r2SCAN+rVV10 run on cubic RuAl(111) with an orthorhombic IrGe(101) overlayer finished: work of separation = 4.64 J/m^2, shortest distance across the interface = 2.47 Å, interfacial contact potential = 0.39 eV
r2SCAN+U run on Fe10OF19 (space group Amm2, orthorhombic) finished: electron effective mass for density of states calculations = 5.8 m_e, conduction-band effective DOS at 300 K = 3.5e+20 cm^-3, energy offset of the next same-spin conduction band = 0.00 eV, spin splitting between the conduction band edges = 2.23 eV, effective mass (holes) = 24 m_e, valence band DOS mass = 8.0 m_e
r²SCAN run on ZrTi2Au (space group P4_2/mmc, tetragonal) finished: computed energy gap = 0.00 eV
r2SCAN+rVV10 run on In4SnS7 (space group Pmn2_1, orthorhombic) finished: average In Bader charge = 1.33 e, average Sn Bader charge = 1.14 e, average S Bader charge = -0.92 e
r2SCAN + spin-orbit coupling run on CuMnGaSe3 (space group Cm, monoclinic) finished: anisotropy constant K = 0.11 MJ/m³, magnetic anisotropy ΔE = 0.092 meV per magnetic atom
r²SCAN run on Sc3Ru (space group Pnma, orthorhombic) finished: worst-axis resistivity scaling figure of merit ρ0 × λ = 46.2 ×10⁻¹⁶ Ω m²
r2SCAN+rVV10 run on Rb4Ru2OCl10 (space group I4/mmm, tetragonal) finished: ab-plane hole mass = 2.4 m_e
PET-OMat-S (machine-learned potential) run on Ba2FeSbO6 (space group Fm-3m, cubic) (remark: not the ground state) finished: lowest optical phonon frequency at Γ (imaginary shown as negative) = 121.2 cm⁻¹
r2SCAN+rVV10 shifted to the HSE06 gap run on RbAgCdBr4 (space group P2_1/m, monoclinic) finished: n(0) = 1.86, electronic part of the relative permittivity (εel) = 3.47, n at 589 nm = 1.91, zero-frequency electronic birefringence Δn(0) = 0.048, birefringence (λ = 589 nm) = 0.048, Abbe number = 25
r²SCAN run on CsLiZrS3 (space group Cmcm) finished: pressure coefficient of the band gap dE_g/dP = -16.5 meV/GPa, computed change in band gap per unit volumetric strain = 0.58 eV, computed logarithmic volume derivative of the minimum direct bandgap = 0.84 eV, inverse volume compressibility = 34.8 GPa
SCAN+rVV10 run on Pd9SnPb2 (space group P-3m1, trigonal) finished: density of states within about 0.4 eV of the Fermi energy = 0.447 states/eV per atom, alloy formation enthalpy from the Pm-3m parent compounds Pd3Sn and Pd3Pb = 1.761 meV per atom
r²SCAN run on Sr5Cu2O8 (space group I4/mmm, tetragonal), (110) face, half a plane of Sr termination above 4 O (remark: The ionisation energy lies outside the usual range, so it may be wrong) finished: surface energy γ = 1.21 J/m^2
r2SCAN+U run on Rb2ZnCo3F12 (space group P-1, triclinic) finished: electron effective mass for density of states calculations = 19 m_e, conduction-band effective DOS at 300 K = 2e+21 cm^-3, energy offset of the next same-spin conduction band = 0.06 eV, spin splitting between the conduction band edges = 0.01 eV, effective mass (holes) = 18 m_e, valence band DOS mass = 6.6 m_e
r2SCAN with HSE06 band edges run on La2MgNiO6 (space group R-3, rhombohedral), zirconium substitutional on lanthanum (Zr_La), in the growth that favours it most (remark: further charges may be stable) finished: formation energy ΔEf with the Fermi level at the center of the bandgap = 1.79 eV
r²SCAN run on YHfAg4 (space group P4/mmm, tetragonal) finished: d ln μ/d ln V of the magnetic moment μ = 0.56, inverse volume compressibility = 103 GPa
LAK run on ScCuSn (space group P6_3mc, hexagonal) finished: computed energy gap = 0.00 eV
r2SCANh run on Ca5(BO3)3F (space group Cm, monoclinic), on the r2SCAN structure finished: computed minimum direct energy gap = 5.77 eV
r2SCAN+U run on CsW2O6 (space group I4_1/amd, tetragonal) finished: net spin moment = 0.11 Bohr magnetons per atom
r²SCAN run on TlAg2ScF6 (space group R-3, rhombohedral) finished: hull distance = 38 meV per atom, energy of cohesion = 4.25 eV per atom, density ρ = 5.70 g/cm³, formation enthalpy with spin-orbit coupling = -2.517 eV per atom
r2SCAN+D3(BJ) run on Hf2VS6 (space group R-3, rhombohedral), at 2 GPa (remark: doubtful) finished: k (589 nm) = 1.215
r²SCAN run on In4AsP3 (space group P-43m) finished: explicit (electron-phonon) part of the temperature derivative of the energy gap at 300 K = -0.23 meV/K, band gap ZPR at fixed lattice parameters = -39 meV, electron-phonon renormalization of the band gap at 300 K (fixed lattice) = -88 meV
r2SCAN+rVV10 run on Na2MnNpTe4 (space group P2/m, monoclinic) finished: nearest-neighbour Mn–Te distance = 2.87 Å, nearest-neighbour Np–Te distance = 3.07 Å, nearest-neighbour Na–Te distance = 3.12 Å
r2SCAN + spin-orbit coupling run on CsAuS (space group Cmcm, orthorhombic), holes finished: maximum power factor per unit relaxation time (PF/τ) at 300 K = 6.1 ×10¹⁰ W/(m K² s), maximum power factor per unit relaxation time (PF/τ) at 600 K = 18 ×10¹⁰ W/(m K² s), maximum power factor per unit relaxation time (PF/τ) at 900 K = 29 ×10¹⁰ W/(m K² s)
r2SCAN+rVV10 run on Ba2ZnO3 (space group Immm, orthorhombic), no spin finished: E_f = -2.40 eV per atom